{"formula": "PaI3Br", "sg": "C2/m, monoclinic", "xc": "r2SCAN+rVV10", "E_form [eV atom⁻¹]": -1.2}
{"formula": "La4Zr3O12", "sg": "P1", "xc": "HSE", "computed band gap Eg [eV]": 5.5}
{"formula": "La3Te4Br", "sg": "Pnma, orthorhombic", "xc": "r2SCAN+rVV10", "volume [Å³/atom]": 32}
{"formula": "cubic BAs", "sg": "F-43m, cubic", "case": "substitutional Be on the B site (Be_B)", "xc": "r2SCAN with HSE06 band edges", "ε(−/0) − Ev [eV]": 0.07, "Ec − ε(−/0) [eV]": 1.76}
{"formula": "MoAl5La5SrO18", "sg": "P4mm, tetragonal", "xc": "r²SCAN", "largest atom-resolved magnetic moment [Bohr magnetons]": 0.76, "spontaneous magnetization [T]": 0.00, "absolute spin polarisation at the Fermi level [%]": 0.00, "ferromagnetic stabilization energy relative to the lowest competing magnetic order [meV per magnetic atom]": -115}
{"formula": "glassy O60La20Al20", "case": "N interstitial (N_i), site average", "xc": "HSE", "remark": "this method failed its lab check; a learned potential made the glass", "effective correlation energy U for charge state 0 [eV]": 0.46, "effective correlation energy U for charge state -1 [eV]": 0.76, "effective correlation energy U for charge state -2 [eV]": -0.61}
{"formula": "ScZrN2", "sg": "P63/mmc", "xc": "HSE", "computed band gap Eg [eV]": 0.0}
{"formula": "rutile MnF2", "sg": "P42/mnm", "xc": "GGA-PBE", "local spin moment on Mn [Bohr magnetons]": 4.17, "observed": "ordered moment = 5 μB (rutile, for Mn)"}
{"formula": "Ti6SiAs2", "sg": "P-62m", "xc": "r²SCAN", "unscreened Drude plasma energy [eV]": 1.64, "energy of the lowest plasmon mode [eV]": 19.12, "Q_LSP (−ε′/ε″) at 633 nm": 0.43, "solar energy absorption of an opaque layer [%]": 43, "VLT (10 nm film) [%]": 34, "hyperbolic bandwidth [eV]": 0.00}
{"formula": "Ti2La2SiO9", "sg": "C2/m, monoclinic", "case": "n-type carriers", "xc": "r2SCAN + spin-orbit coupling", "Seebeck coefficient at room temperature and a carrier concentration of 1e+18 cm⁻³ [μV K⁻¹]": -687, "Seebeck coefficient at room temperature and a carrier concentration of 1e+19 cm⁻³ [μV K⁻¹]": -489, "Seebeck coefficient at room temperature and a carrier concentration of 1e+20 cm⁻³ [μV K⁻¹]": -288, "Seebeck coefficient at room temperature and a carrier concentration of 1e+21 cm⁻³ [μV K⁻¹]": -74}
{"formula": "Y3MgFe8 intermetallic", "sg": "R3m, rhombohedral", "xc": "r²SCAN", "magnetic moment per atom [μB per atom]": 1.4}
{"formula": "Zn0.625Cd0.375S0.625Se0.3125Te0.0625/ZnSe heterostructure, strained to ZnSe (110)", "xc": "HSE06 + spin-orbit coupling", "conduction band discontinuity ΔEc (positive if higher in ZnSe) [eV]": 0.285, "valence band discontinuity ΔEv (positive if higher in Zn0.625Cd0.375S0.625Se0.3125Te0.0625) [eV]": -0.148, "computed bandgap of Zn0.625Cd0.375S0.625Se0.3125Te0.0625 [eV]": 2.186, "computed bandgap of ZnSe [eV]": 2.323}
{"formula": "rubidium protactinium nitride (RbPaN2)", "sg": "R-3m, rhombohedral", "xc": "r2SCAN shifted to the HSE06 gap + spin-orbit coupling", "direct absorption onset at α = 1 μm⁻¹ [eV]": 3.10, "computed absorption threshold measured from the band-gap energy [eV]": 0.33, "direct absorption onset at α = 10 μm⁻¹ [eV]": 3.57, "α at 589 nm (direct transitions only) [per μm]": 0.00, "ideal solar conversion efficiency of a 0.5 micron thick PV cell without phonon-assisted absorption [%]": 3.5}
{"formula": "thallium cerium bismuth sulfide (Tl3Ce2BiS6)", "sg": "C2/m, monoclinic", "xc": "r2SCAN+rVV10 shifted to the HSE06 gap", "refractive index n along [010] at λ = 589 nm": 2.64, "refractive index for 589 nm light polarised at an angle of 39° to the a-axis": 2.64, "refractive index at 21° from [001] at a wavelength of 589 nm": 2.66}
{"formula": "TcAl", "sg": "Cmmm", "case": "no spin", "xc": "r²SCAN", "E_form [eV atom⁻¹]": -0.3}
{"formula": "strontium manganese germanide (SrMn2Ge)", "sg": "P6_3/mmc, hexagonal", "xc": "r²SCAN", "volume [Å³/atom]": 23}
{"formula": "As2S5", "sg": "Fdd2, orthorhombic", "xc": "r2SCAN+rVV10", "K0 [GPa]": 11}
{"formula": "PdH deposited on β-Ga2O3 (001)", "xc": "r2SCAN with HSE06 band edges", "remark": "this method failed its lab check", "n-type SBH [eV]": 0.73, "p-type SBH [eV]": 3.46}
{"formula": "Hf3S4Te2", "sg": "C2/m", "case": "-1% biaxial strain in the (100) plane", "xc": "r2SCAN+D3(BJ)", "remark": "without LO-TO splitting", "top zone-centre optical mode [cm-1]": 327}
{"formula": "glassy (ZrO2)0.52(HfO2)0.35(Ta2O5)0.13", "xc": "r2SCAN+rVV10", "remark": "a learned potential made the glass", "k_min(300 K) in the Cahill-Pohl model [W/m·K]": 0.94, "high-temperature limit of the Cahill-Pohl minimum thermal conductivity [W/m·K]": 1.1, "longitudinal sound velocity [km/s]": 4.99, "S-wave velocity [km/s]": 2.61}
{"formula": "SrSiTeO6", "sg": "P312, trigonal", "xc": "r²SCAN", "mass per unit volume [g/cm^3]": 4.88, "atomization energy per atom [eV atom⁻¹]": 5.17}
{"formula": "CsBaBi intermetallic", "sg": "Pnma, orthorhombic", "xc": "DD-r2SCANH with spin-orbit coupling", "computed band gap Eg [eV]": 1.5}
{"formula": "barium magnesium tin antimonide (BaMgSnSb2)", "sg": "Cmc2_1, orthorhombic", "case": "n-type carriers", "xc": "r2SCAN + spin-orbit coupling", "remark": "The undoped crystal's own electrons and holes change the coefficient by 10 μV/K or more up to 10²⁰ per cm³ at 300 K, up to 10²⁰ at 600 K and up to 10²⁰ at 900 K, and the second set's often at heavier doping and lower temperature too. Those values hang on the overlap, and on giving electrons and holes the same relaxation time. r2SCAN can close a real gap. HSE06 gives these bands no gap", "largest ratio of power factor to scattering time at room temperature [×10¹⁰ W/(m K² s)]": 1.9, "largest ratio of power factor to scattering time at 600 K [×10¹⁰ W/(m K² s)]": 6.5, "largest ratio of power factor to scattering time at 900 K [×10¹⁰ W/(m K² s)]": 13}
{"formula": "β-Al1.25Ga0.75O3/β-AlGaO3 heterostructure, strained to β-AlGaO3 (001)", "xc": "a dielectric-dependent hybrid + spin-orbit coupling", "remark": "this method failed a lab check: barrier for holes", "valence band discontinuity ΔEv (positive if higher in β-Al1.25Ga0.75O3) [eV]": -0.082}